Computed values

- PdGeO4 (C2/m), Pd vacancy, in equilibrium with the phases into which the crystal would decompose: r²SCAN+rVV10 with HSE06 band edges formation energy in the -4 charge state with the Fermi level at the valence band maximum 15.92 eV
- SrGeO3 (P-1), N on O's site, site 2i at 0.31 0.63 0.67, in the growth that favours it most: r²SCAN with HSE06 band edges formation energy in the +2 charge state with the Fermi level at the valence band maximum 0.41 eV, formation energy in the +1 charge state with the Fermi level at the valence band maximum 1.10 eV, formation energy in the 0 charge state with the Fermi level at the valence band maximum 2.70 eV, formation energy in the -1 charge state with the Fermi level at the valence band maximum 5.05 eV